First-principles data

DFT-r2SCAN run on tetragonal CaLaON (P4/mmm) finished: bulk over shear modulus = 1.68, longitudinal sound speed = 6.46 km/s, transverse sound speed = 3.72 km/s, mean sound speed = 4.13 km/s, Debye temperature = 482 K, minimum lattice thermal conductivity = 1.2 W/(m K)
DFT-r2SCAN run on rhombohedral Ca2MgPt3 (R-3m) finished: mean Bader charge (Ca) = 1.36 e, mean Bader charge (Mg) = 1.54 e, mean Bader charge (Pt) = -1.42 e
r²SCAN+rVV10 run on Fm-3m Al(100) on P4/mbm KAlF4(001) (remark: this method failed a lab check: work of separation) finished: work of separation = 0.147 J/m²
r²SCAN with HSE06 band edges run on titanite-type CaGe2O5 (C2/c) finished: n type limit below conduction band = 0.23 eV
DFT-HSE06 run on triclinic K4SnO4 (P-1), F on the O site, 2i Wyckoff site with reduced coordinates (0.03, 0.8, 0.88) finished: transition level above valence band (+1/-1) = 3.26 eV, transition level below conduction band (+1/-1) = 0.75 eV
r²SCAN+SOC run on Nd2O2S (P-3m1), electrons finished: Seebeck coefficient at 900 K (doping 1e+18 per cm³) = -646 μV/K, Seebeck coefficient at 900 K (doping 1e+19 per cm³) = -448 μV/K, Seebeck coefficient at 900 K (doping 1e+20 per cm³) = -255 μV/K, Seebeck coefficient at 900 K (doping 1e+21 per cm³) = -100 μV/K
DFT-r2SCAN run on type-V clathrate Si (P63/mmc) finished: gap slope with pressure = -26.3 meV/GPa, theoretical gap slope with log volume = 2.16 eV, theoretical least direct gap slope with log volume = 2.16 eV, hydrostatic bulk modulus = 82.3 GPa [measured: Si (Fd-3m): pressure slope of the gap -14 meV/GPa (indirect); Si (phase not stated): bulk modulus 99.2 GPa (single crystal, 77.2 K, from single-crystal elastic constants)]
DFT-r2SCAN run on orthorhombic Ba2GeS3F2 (Pnma) finished: hole Frohlich coupling = 4.00, hole polaron binding = 139 meV, mean longitudinal polar phonon = 33 meV
r²SCAN+U+rVV10 run on KMn2Cl6 (C2/m) finished: volume = 26.5 Å³ per atom
HSE06+D3 run on orthorhombic CTe2 (Pbcn), at a pressure of 0.5 GPa finished: theoretical band gap = 1.25 eV
r²SCAN+rVV10 run on La2(C3H2O6)3·6H2O (R32) finished: bulk over shear modulus = 3.03, longitudinal sound speed = 4.89 km/s, transverse sound speed = 2.34 km/s, mean sound speed = 2.63 km/s, Debye temperature = 354 K, minimum lattice thermal conductivity = 1.1 W/(m K)
r²SCAN+rVV10 run on Ba3Al2P4 (Pnma), (011) surface, ending in Ba over P finished: outer atoms move out from slab middle (Ba) = -0.13 Å
r²SCAN+rVV10 run on SnGeSc2S5 (R3m) finished: formation energy = -1.38 eV per atom
PET-OMAD-S (machine-learned potential) run on CsInS2 (I-4m2) (remark: without LO-TO splitting) finished: highest zone-center phonon frequency = 285 cm⁻¹
r²SCAN+SOC run on rhombohedral CoAuS2 (R-3m), hole-type charge carriers (remark: The undoped crystal's own electrons and holes change the coefficient by 10 μV/K or more up to 10¹⁹ per cm³ at 600 K and up to 10²⁰ at 900 K, and the second set's often at heavier doping and lower temperature too. Those values, of which some even have their sign reversed, hang on the gap, and on giving electrons and holes the same relaxation time. r2SCAN usually makes a gap too narrow. HSE06 gives these bands a gap of 1.19 eV) finished: highest power factor over relaxation time (with a coefficient of at least 100 microvolt per K, 300 K) = 6.3 ×10¹⁰ W/(m K² s)
r²SCAN+SOC run on BaLaInSe4 (P21/m) finished: valence spin splitting = 0.00 meV, valence spin splitting coefficient α = 0.00 eV Å, conduction spin splitting = 0.00 meV, conduction spin splitting coefficient α = 0.00 eV Å
r²SCAN+rVV10 run on SnGeO3 (R-3), sheet, 2 layers finished: surface ionization energy = 5.35 eV
r²SCAN+rVV10 shifted to the HSE06 gap run on rhombohedral Cs2K2HgBi2 (R-3m) finished: theoretical onset above band gap = 0.61 eV, onset of direct absorption at 10 per μm = 2.01 eV, direct absorption at 589 nm = 14 per μm, efficiency of an ideal solar cell 0.5 μm thick by direct absorption = 18.2 %
DFT (LDA) run on trigonal SrAg2S2 (P-3m1) (remark: doubtful) finished: mean electronic relative permittivity = 8.058, long-wavelength refractive index (mean over directions) = 2.839
DFT-PBEsol run on cubic TiFe2Sn (Fm-3m), keeping the TiRu2Sn lattice (remark: doubtful) finished: lowest optical phonon at the zone centre (negative if imaginary) = 136.3 cm⁻¹
DFT-PBEsol run on orthorhombic Ba2Ir2CoRhB4 (C222) (remark: doubtful: it relaxed to a cell whose proportions differ from the given one's by over 8%) finished: density of states within about 0.4 eV of the Fermi level = 0.320 states/eV per atom, shear modulus (Hill average) = 60.67 GPa, Young's modulus (Hill average) = 152.8 GPa, highest zone-centre vibration of the computed cell = 729.8 cm⁻¹, energy of mixing from BaIrRhB2 and BaIrCoB2 in the I-4m2 structure = 4.464 meV/atom, Poisson's ratio (Hill average) = 0.259
r²SCAN+SOC run on orthorhombic Cu2ZnSnSe2S2 (Fmm2) (remark: The undoped crystal's own electrons and holes change the coefficient by 10 μV/K or more up to 10¹⁸ per cm³ at 300 K, up to 10¹⁹ at 600 K and up to 10²⁰ at 900 K, and the second set's often at heavier doping and lower temperature too. Those values, of which some even have their sign reversed, hang on the gap, and on giving electrons and holes the same relaxation time. r2SCAN usually makes a gap too narrow. HSE06 gives these bands a gap of 0.82 eV) finished: undoped Seebeck coefficient (300 K) = -161 μV/K, undoped Seebeck coefficient (600 K) = -91 μV/K, undoped Seebeck coefficient (900 K) = -75 μV/K
DFT-r2SCAN run on monoclinic Mg2VO3(PO4) (Cm) (remark: signs depend on the cell's orientation) finished: piezoelectric stress coefficient (e31) = -0.41 C/m², piezoelectric stress coefficient (e32) = 0.02 C/m², piezoelectric stress coefficient (e33) = 0.21 C/m², piezoelectric stress coefficient (e35) = 0.25 C/m²
DFT-r2SCAN run on tetragonal Y2NiIr3Ga4 (P-4m2) finished: theoretical band gap with spin-orbit coupling = 0.00 eV
r²SCAN shifted to the HSE06 gap run on orthorhombic InCmS3 (Pmc21) finished: refractive index at 589 nm (along a) = 2.85, refractive index at 589 nm (along b) = 2.96, refractive index at 589 nm (along c) = 2.95
DFT-HSE06 run on monoclinic BiTeO4 (C2), Cl on the O site, 4c position, (x, y, z) = (0.1, 0.3, 0.36) finished: transition level above valence band (+1/-1) = 2.45 eV, transition level below conduction band (+1/-1) = 1.29 eV
DFT-HSE06 run on Pb4MgS3Se2 (I4mm), +3% shear strain between [100] and [001] (remark: doubtful: the cells may differ in a second way, such as a distortion that only some of them made, so their differences needn't come from the stated change) finished: mean distance to the nearest neighbour = 2.740 Å, shortest distance from Pb to its first shell of neighbours = 2.794 Å, longest distance from Pb to its first shell of neighbours = 3.393 Å
DFT-r2SCAN run on rhombohedral GaAl2Ge (R3m) finished: interband ε2 (3 eV) = 28, interband ε2 (5 eV) = 4.7
DFT-r2SCAN run on monoclinic BiCdS2Br (C2/m) finished: mean Bader basin volume (Bi) = 23.4 Å³, mean Bader basin volume (Cd) = 17.0 Å³, mean Bader basin volume (S) = 26.6 Å³, mean Bader basin volume (Br) = 33.5 Å³
GW (G0W0@HSE06) run on Cd2SnO4 (Pbam), +2.25% uniaxial strain along [001] finished: theoretical smallest direct gap = 2.178 eV
r²SCAN+rVV10 run on cubic ordered Ga0.875Al0.125Sb (F-43m) finished: electrons per atom (filled shells, Ga 4s) = 1.1, band centre from the valence band top (filled shells, Ga 4s) = -7.00 eV, electrons per atom (filled shells, Ga 4p) = 2.0, electrons per atom (filled shells, Al 3p) = 1.9, electrons per atom (filled shells, Sb 5s) = 1.4, band centre from the valence band top (filled shells, Sb 5s) = -9.67 eV
DFT-r2SCAN run on YScZn2 (Fm-3m) finished: interband ε2 (0.5 eV) = 10, interband ε2 (0.75 eV) = 4.4, interband ε2 (1 eV) = 11, interband ε2 (1.25 eV) = 18, interband ε2 (1.5 eV) = 19, interband ε2 (2 eV) = 16